First-principles data

MgSe$_2$ in I4/mcm, No. 140 | DFT-r2SCAN | unit cell volume (Z = 4): 251.4 Å³